Calculated properties

## K2NiO2 (I4/mmm, no. 139)
r2SCAN meta-GGA results
ρ_calc: 2.86 g/cm^3
E_coh: 3.74 eV atom⁻¹

## Pt2TiGa (P63/mmc, no. 194)
r2SCAN meta-GGA results
ρ_calc: 13.18 g/cm^3
decomposition energy ΔE_d (compound minus competing phases): -3 meV atom⁻¹
E_coh: 5.62 eV atom⁻¹
N(E_F): 0.48 per eV per atom

## Pb2CuIn3S7 (P-1), no spin
r2SCAN meta-GGA results
ρ_calc: 6.06 g/cm^3
E_coh: 3.52 eV atom⁻¹

## MoBeSi (P4/nmm, no. 129)
r2SCAN meta-GGA results
ρ_calc: 6.05 g/cm^3
E_coh: 4.85 eV atom⁻¹
N(E_F): 0.578 per eV per atom

## Th2WTeO10 (P-1)
r2SCAN meta-GGA results
ρ_calc: 7.51 g/cm^3
decomposition energy ΔE_d (compound minus competing phases): 31 meV atom⁻¹
E_coh: 6.32 eV atom⁻¹

## Li3CoMnO5 (C2/m, no. 12)
r²SCAN+U results
ρ_calc: 4.39 g/cm^3
decomposition energy ΔE_d (compound minus competing phases): 18 meV atom⁻¹

## Sn9Si16O30S20 (Cm)
r²SCAN+rVV10 results
ρ_calc: 3.18 g/cm^3
decomposition energy ΔE_d (compound minus competing phases): 52 meV atom⁻¹
E_coh: 5.40 eV atom⁻¹

## HgBeAl2Te5 (P1, no. 1)
r2SCAN meta-GGA results
ρ_calc: 5.46 g/cm^3
decomposition energy ΔE_d (compound minus competing phases): 28 meV atom⁻¹
E_coh: 2.98 eV atom⁻¹

## Mn2SnBi (P-6m2, no. 187)
r2SCAN meta-GGA results
ρ_calc: 8.06 g/cm^3
E_coh: 3.01 eV atom⁻¹
N(E_F): 0.347 per eV per atom

## BaGaSbO (Pmn21, no. 31)
r2SCAN meta-GGA results
ρ_calc: 5.47 g/cm^3
decomposition energy ΔE_d (compound minus competing phases): -61 meV atom⁻¹
E_coh: 4.23 eV atom⁻¹

## ScNi3B2 (P6/mmm, no. 191)
r2SCAN meta-GGA results
ρ_calc: 6.52 g/cm^3
decomposition energy ΔE_d (compound minus competing phases): 52 meV atom⁻¹
E_coh: 5.57 eV atom⁻¹
N(E_F): 0.60 per eV per atom

## Mg3Al2O6 (C2/m)
r²SCAN+U results
ρ_calc: 3.65 g/cm^3

## Rh3Te (I4/mmm)
GGA-PBEsol results
ρ_calc: 9.92 g/cm^3
N(E_F): 1.26 per eV per atom

## RbK3Pt2C4 (P-3m1, no. 164)
r²SCAN+rVV10 results
ρ_calc: 4.46 g/cm^3
decomposition energy ΔE_d (compound minus competing phases): 5 meV atom⁻¹
E_coh: 4.80 eV atom⁻¹

## β-tin Ge (I41/amd)
r2SCAN meta-GGA results
ρ_calc: 6.46 g/cm^3
E_coh: 3.52 eV atom⁻¹
N(E_F): 0.356 per eV per atom
experimental value: Ge (cubic, Fd-3m): density 5.323 g/cm³ (298 K); Ge (diamond structure, Fd-3m): cohesive energy 3.85 eV per atom (single crystal)

## Th3PbC (Pm-3m, no. 221)
GGA-PBEsol results
ρ_calc: 11.91 g/cm^3
N(E_F): 0.90 per eV per atom

## SrHgO2 (R-3m, no. 166)
r²SCAN+rVV10 results
ρ_calc: 6.70 g/cm^3

## Mg3Co2H12 (P-3, no. 147), spin polarisation off
r2SCAN meta-GGA results
ρ_calc: 2.71 g/cm^3
E_coh: 2.72 eV atom⁻¹

## Cs2Ag2Cr3O11 (P1, no. 1)
r²SCAN+U results
ρ_calc: 3.60 g/cm^3
decomposition energy ΔE_d (compound minus competing phases): 45 meV atom⁻¹

## cubic Hf3N4 (I-43d, no. 220)
r2SCAN meta-GGA results
ρ_calc: 13.02 g/cm^3
decomposition energy ΔE_d (compound minus competing phases): 87 meV atom⁻¹
E_coh: 7.25 eV atom⁻¹
experimental value: density 13.06 g/cm³ (cubic (c-Hf3N4))

## ZrGeTe (P4/nmm, no. 129)
r²SCAN+rVV10 results
ρ_calc: 7.13 g/cm^3
decomposition energy ΔE_d (compound minus competing phases): -57 meV atom⁻¹
N(E_F): 0.14 per eV per atom
experimental value: density 7.66 g/cm³ (tetragonal, X-ray density)

## TiSiS (P4/nmm, no. 129)
r2SCAN meta-GGA results
ρ_calc: 4.02 g/cm^3
decomposition energy ΔE_d (compound minus competing phases): 40 meV atom⁻¹
E_coh: 5.17 eV atom⁻¹
N(E_F): 0.22 per eV per atom

## CaLu2Au3 (P-3m1, no. 164)
r2SCAN meta-GGA results
ρ_calc: 12.33 g/cm^3
decomposition energy ΔE_d (compound minus competing phases): 26 meV atom⁻¹
E_coh: 4.38 eV atom⁻¹
N(E_F): 0.41 per eV per atom

## LaGa2H (P3m1, no. 156)
r2SCAN meta-GGA results
ρ_calc: 6.46 g/cm^3
decomposition energy ΔE_d (compound minus competing phases): -21 meV atom⁻¹
E_coh: 3.69 eV atom⁻¹
N(E_F): 0.03 per eV per atom

## BaLa2ZrO6 (R-3)
r2SCAN meta-GGA results
ρ_calc: 5.80 g/cm^3
decomposition energy ΔE_d (compound minus competing phases): 158 meV atom⁻¹
E_coh: 6.74 eV atom⁻¹

## VBO4 (I-4)
GGA-PBEsol results
ρ_calc: 2.32 g/cm^3

## LiLaGe (Pnma, no. 62)
r2SCAN meta-GGA results
ρ_calc: 5.21 g/cm^3
decomposition energy ΔE_d (compound minus competing phases): 9 meV atom⁻¹
E_coh: 3.90 eV atom⁻¹
N(E_F): 0.10 per eV per atom

## CuAl2-type TiN2
GGA-PBE results
ρ_calc: 5.02 g/cm^3
decomposition energy ΔE_d (compound minus competing phases): 414 meV atom⁻¹
E_coh: 6.01 eV atom⁻¹
N(E_F): 0.15 per eV per atom

## Sr2CuNiO4 (I4/mmm, no. 139)
r²SCAN+U results
ρ_calc: 5.79 g/cm^3
decomposition energy ΔE_d (compound minus competing phases): 131 meV atom⁻¹
N(E_F): 0.06 per eV per atom

## CsAlF3 (Fm-3m, no. 225)
r2SCAN meta-GGA results
ρ_calc: 4.10 g/cm^3

## VWRh6B2 (Fm-3m, no. 225)
r2SCAN meta-GGA results
ρ_calc: 10.98 g/cm^3
decomposition energy ΔE_d (compound minus competing phases): 341 meV atom⁻¹
E_coh: 5.85 eV atom⁻¹
N(E_F): 0.73 per eV per atom

## KPtTl (P4/nmm, no. 129)
r2SCAN meta-GGA results
ρ_calc: 8.50 g/cm^3
E_coh: 3.10 eV atom⁻¹
N(E_F): 0.25 per eV per atom